Crystal; Symmetry; Case; Theory; Result; experiment
half-Heusler NbCoSb; F-43m; -; DFT-PBEsol; "density 8.853 g/cm^3; average nearest-neighbor distance 2.554 Å; a 5.899 Å; mean distance between the niobium site and the 4 closest atoms 2.554 Å"; density 8.844 g/cm³ (half-Heusler, polycrystal, from lattice constant, hot pressed at 900 C, X-ray density), a = 5.896 Å (half-Heusler, polycrystal, hot pressed at 1100 C, trace Nb3Sb, X-ray diffraction)
cubic U4O9 (tetrauranium nonaoxide); Pm-3m; -; r²SCAN+U; "density 11.37 g/cm^3; E_hull (compound itself excluded from the hull) 122 meV/atom"; U4O9 (cubic, based on CaF2 type, I-43d): density 11.2 g/cm³ (X-ray)
tetragonal NH4(Cl2)Cl; P4/nmm; -; optB86b-vdW; "density 1.53 g/cm^3; E_hull (compound itself excluded from the hull) 30 meV/atom"; -
hexagonal Zr2NiP2; P63/mmc; -; DFT-r2SCAN; "density 6.27 g/cm^3; E_hull (compound itself excluded from the hull) -45 meV/atom; atomization energy per atom 5.98 eV/atom; N(E_F) 0.15 per eV per atom"; -
Ba6Pr2Ga4O15; Cmc21; no spin; DFT-r2SCAN; density 6.31 g/cm^3; -
orthorhombic CsBaCl3; Pnma; -; r²SCAN+rVV10; "density 3.23 g/cm^3; E_hull (compound itself excluded from the hull) 72 meV/atom; atomization energy per atom 4.07 eV/atom"; -
L12 Pt3Sn; Pm-3m; -; DFT-r2SCAN; "density 17.92 g/cm^3; E_hull (compound itself excluded from the hull) -48 meV/atom; atomization energy per atom 5.47 eV/atom; N(E_F) 0.30 per eV per atom"; -
tetragonal NaPdH; P4/mmm; -; DFT-r2SCAN; "density 5.21 g/cm^3; E_hull (compound itself excluded from the hull) 49 meV/atom; N(E_F) 0.13 per eV per atom"; -
orthorhombic Sr2MnInO5; Ima2; -; r²SCAN+U; "density 5.66 g/cm^3; E_hull (compound itself excluded from the hull) 31 meV/atom"; -
tetragonal KMnF5; P4/mmm; -; DFT-r2SCAN; "density 2.89 g/cm^3; E_hull (compound itself excluded from the hull) 49 meV/atom; atomization energy per atom 4.05 eV/atom"; -
orthorhombic UGe2 (uranium digermanide); Cmcm; no spin; DFT-r2SCAN; "density 10.49 g/cm^3; atomization energy per atom 4.52 eV/atom; N(E_F) 1.791 per eV per atom"; -
Sn2(BF4)Cl3; P31m; -; rev-vdW-DF2; density 3.74 g/cm^3; -
Zn2GeSe4; I-4; -; r²SCAN+rVV10; "density 5.26 g/cm^3; E_hull (compound itself excluded from the hull) 7 meV/atom; atomization energy per atom 3.20 eV/atom"; -
Ge5As2Te; C2/m; -; r²SCAN+rVV10; "density 5.28 g/cm^3; E_hull (compound itself excluded from the hull) 36 meV/atom; atomization energy per atom 3.63 eV/atom"; -
cubic ZrO2 (zirconia); P-43m; -; DFT-r2SCAN; "density 6.12 g/cm^3; E_hull (compound itself excluded from the hull) 38 meV/atom; atomization energy per atom 7.50 eV/atom"; "ZrO2 (P21/c): cohesive energy 7.59 eV per atom (atomization enthalpy at 298 K, from measured heats, thermochemical cycle); ZrO2 (baddeleyite, P21/c): density 5.89 g/cm³"
rhombohedral TiSnS3; R-3; -; r²SCAN+rVV10; "density 3.99 g/cm^3; atomization energy per atom 4.55 eV/atom"; -
tetragonal TiMnFe4Si2; P4/mmm; -; DFT-PBE; "density 7.09 g/cm^3; E_hull (compound itself excluded from the hull) 9 meV/atom; atomization energy per atom 5.25 eV/atom; N(E_F) 0.89 per eV per atom"; -
tetragonal EuNi2B2C; I4/mmm; -; DFT-PBE; "density 7.44 g/cm^3; E_hull (compound itself excluded from the hull) -16 meV/atom; atomization energy per atom 5.69 eV/atom; N(E_F) 0.64 per eV per atom"; -
trigonal Mn3Si2Te6 (manganese silicon telluride); P-31c; -; DFT-r2SCAN; "density 5.31 g/cm^3; atomization energy per atom 3.33 eV/atom"; -
monoclinic Na5Hf2F13; C2/m; -; DFT-r2SCAN; "density 4.55 g/cm^3; E_hull (compound itself excluded from the hull) -14 meV/atom; atomization energy per atom 5.08 eV/atom"; -
Mg2Si; Pnma; -; LAK; "density 2.21 g/cm^3; E_hull (compound itself excluded from the hull) 110 meV/atom; N(E_F) 0.09 per eV per atom"; Mg2Si (Fm-3m): density 1.98 g/cm³ (300 K)
cubic Cs2ZnOs(CN)6; Fm-3m; -; r²SCAN+rVV10; "density 3.81 g/cm^3; E_hull (compound itself excluded from the hull) -29 meV/atom; atomization energy per atom 5.69 eV/atom"; -
monoclinic KSbP2S6; P21; -; DFT-PBE; "density 2.56 g/cm^3; E_hull (compound itself excluded from the hull) -17 meV/atom; atomization energy per atom 3.38 eV/atom"; -
Fe5Be2P; Ima2; -; DFT-r2SCAN; "density 6.58 g/cm^3; E_hull (compound itself excluded from the hull) 42 meV/atom; atomization energy per atom 4.47 eV/atom; N(E_F) 0.51 per eV per atom"; -
Na6Ni3Sn7O20; P-1; -; r²SCAN+U; "density 5.25 g/cm^3; E_hull (compound itself excluded from the hull) 27 meV/atom"; -
tetragonal Ba2LaInO5; P-42m; -; DFT-r2SCAN; "density 5.88 g/cm^3; E_hull (compound itself excluded from the hull) 120 meV/atom; atomization energy per atom 5.42 eV/atom"; -
tetragonal W2ReCN2; P4/mmm; -; DFT-r2SCAN; "density 14.21 g/cm^3; atomization energy per atom 6.75 eV/atom; N(E_F) 0.38 per eV per atom"; -
antiperovskite Rb3AuO; Pm-3m; -; DFT-PBE; "density 4.41 g/cm^3; E_hull (compound itself excluded from the hull) 11 meV/atom; atomization energy per atom 2.37 eV/atom"; -
hexagonal Re2C; P63/mmc; -; DFT-r2SCAN; "density 18.50 g/cm^3; E_hull (compound itself excluded from the hull) -31 meV/atom; atomization energy per atom 7.55 eV/atom; N(E_F) 0.22 per eV per atom"; -
trigonal NaPbSnH; P3m1; -; DFT-r2SCAN; "density 5.59 g/cm^3; E_hull (compound itself excluded from the hull) 102 meV/atom; atomization energy per atom 2.42 eV/atom"; -
cubic SrIrP; P213; -; DFT-r2SCAN; "density 8.09 g/cm^3; E_hull (compound itself excluded from the hull) -147 meV/atom; atomization energy per atom 5.23 eV/atom; N(E_F) 0.21 per eV per atom"; -
Sc3AlB; Pm-3m; -; DFT-r2SCAN; "density 2.86 g/cm^3; E_hull (compound itself excluded from the hull) 161 meV/atom; atomization energy per atom 4.71 eV/atom; N(E_F) 0.98 per eV per atom"; -